Task: estimate the r²SCAN+rVV10 result for the (110) AgGe2P3 surface [Cmc2_1].
Answer: surface energy σ 0.69 J/m^2

Task: estimate the r²SCAN result for the (321) surface plane of La5Ru3Ga2 intermetallic [I2_13].
Answer: surface energy σ 1.02 J/m^2

Q: What does optPBE-vdW give for the (100) surface plane of strontium copper arsenide (SrCu2As2) [P4/nmm] (8.5 Å film) (remark: doubtful: it includes the strain energy of another functional's geometry)?
A: The surface energy σ is 0.79 J/m^2.

Task: estimate the r²SCAN+rVV10 result for the (010) surface plane of calcium tin selenide (CaSn2Se3) [C2/m] (19.0 Å film).
Answer: surface energy σ 0.60 J/m^2

Task: estimate the BEEF-vdW result for the (110) surface of MoMn2Ga [Fm-3m] (6.2 Å film) (remark: doubtful: it includes the strain energy of another functional's geometry).
Answer: surface energy σ 1.77 J/m^2

Q: What does r²SCAN give for the (101) LaCoAsN surface [P4/nmm] (AsN-terminated, with Co beneath)?
A: The surface energy σ is 1.16 J/m^2.

Q: What does GGA-PBEsol give for the (10-10) surface of Rb2AuCl [R-3m] (5.4 Å film)?
A: The surface energy σ is 0.19 J/m^2.

Task: estimate the r²SCAN result for the (01-12) Na2Sb4O11 surface [R-3c] (remark: may be polar).
Answer: surface energy σ 1.26 J/m^2

Task: estimate the r²SCAN result for the (105) Y2O2Te surface [I4/mmm].
Answer: surface energy σ 0.83 J/m^2

Task: estimate the GGA-PBEsol result for the (210) surface of HfSn [P213].
Answer: surface energy σ 1.42 J/m^2

Task: estimate the r²SCAN+rVV10 result for the (100) HgGa4As4Te surface [P1] (remark: may be polar).
Answer: surface energy σ 0.77 J/m^2

Q: What does GGA-PBEsol give for the (21-30) surface of TiTa3N4 [P-6m2]?
A: The surface energy σ is 2.89 J/m^2.

Task: estimate the r²SCAN result for the (11-1) BaGa2Si2O8 surface [C2/c] (GaSi-terminated, with 2 O beneath).
Answer: surface energy σ 1.01 J/m^2

Q: What does r²SCAN give for the (112) surface plane of MnAu intermetallic [P4/mmm]?
A: The surface energy σ is 1.33 J/m^2.

Q: What does r²SCAN+rVV10 give for the (100) surface plane of cadmium beryllium telluride (Cd3BeTe4) [P-43m] (terminated by a half-occupied layer of Cd, with 2 Te beneath)?
A: The surface energy σ is 0.51 J/m^2.

Task: estimate the optB86b-vdW result for the (100) CaBiO2I surface [I4mm] (4.0 Å film) (remark: doubtful: it includes the strain energy of another functional's geometry).
Answer: surface energy σ 0.62 J/m^2

Q: What does r²SCAN give for the (01-15) surface of Al2Hf5N3 [R-3m]?
A: The surface energy σ is 1.83 J/m^2.

Task: estimate the r²SCAN result for the (20-21) surface plane of LaNi2Rh3 intermetallic [P6/mmm] (no spin).
Answer: surface energy σ 1.94 J/m^2

Q: What does r²SCAN give for the (110) cubic CdF2 surface?
A: The surface energy σ is 0.62 J/m^2.

Q: What does HSE06 give for the (11-20) surface of RhCo2Ni [P3m1] (3.8 Å film) (remark: doubtful: it includes the strain energy of another functional's geometry)?
A: The surface energy σ is 1.92 J/m^2.

Task: estimate the LDA result for the (10-10) surface plane of yttrium gold oxide (YAuO2) [P6_3/mmc] (15.3 Å film) (remark: doubtful: it includes the strain energy of another functional's geometry).
Answer: surface energy σ 0.97 J/m^2

Task: estimate the r²SCAN+rVV10 result for the (211) surface of In2GeTe [I-42d].
Answer: surface energy σ 0.61 J/m^2

Task: estimate the GGA-PBEsol result for the (111) surface of Cr5B4 [P42/mmc] (no spin).
Answer: surface energy σ 3.31 J/m^2

Q: What does r²SCAN give for the (001) surface plane of barium gallium oxide (Ba3Ga4O9) [P-1] (Ga-terminated, with 3 O, Ba and BaGaO beneath)?
A: The surface energy σ is 0.81 J/m^2.

Q: What does r²SCAN give for the (0001) surface of Li3MgGa2 [P63/mmc]?
A: The surface energy σ is 0.61 J/m^2.

Q: What does GGA-PBEsol give for the (101) V4SiSb2 surface [I4/mcm] (8.4 Å film)?
A: The surface energy σ is 1.80 J/m^2.

Q: What does r²SCAN give for the (110) surface plane of byströmite (MgSb2O6) (terminated by 3 O, with Mg2Sb4O6 beneath)?
A: The surface energy σ is 1.44 J/m^2.

Q: What does r²SCAN give for the (100) surface plane of cobalt palladium phosphide (CoPdP) [P4/nmm] (terminated by a half-occupied layer of CoPdP, with CoPdP beneath)?
A: The surface energy σ is 1.77 J/m^2.

Q: What does r²SCAN give for the (11-21) surface of KZnBe3AsTe3 [P3m1]?
A: The surface energy σ is 0.39 J/m^2.

Q: What does GGA-PBEsol give for the (101) surface of Nb5Ge4 [Pnma]?
A: The surface energy σ is 1.72 J/m^2.

Q: What does r²SCAN give for the (100) surface plane of KAg9Zn2 intermetallic [I4_1/amd]?
A: The surface energy σ is 0.77 J/m^2.

Q: What does r²SCAN give for the (10-16) surface plane of CaPd2In intermetallic [P6_3/mmc]?
A: The surface energy σ is 0.96 J/m^2.